Boltzmann transport at a constant relaxation time (r2SCAN's bands fitted to HSE06's, with spin-orbit coupling) predicts that Ru16Ge7Si9 (R3, #146) (temperature: 600, bands: hse06, doping: 19) has a S (p = 10¹⁹ cm⁻³, T = 600 K, constant τ) of 413 μV K⁻¹, a hole conductivity effective mass at 600 K and a carrier concentration of 10¹⁹ cm⁻³ of 1.62 m₀, a hole Fermi-surface complexity factor (carrier density 10¹⁹ cm⁻³, T = 600 K) of 1.9, a maximum p-type power factor at 600 K (τ = 10 fs) of 23.4 μW/(cm K²), a peak thermoelectric power factor (PF) for holes along the most favourable axis at 600 K with a constant relaxation time of 10 fs of 23.8 μW/(cm K²) and a p-type PF_best/PF_worst at 600 K and the optimal doping for the best axis of 1.0.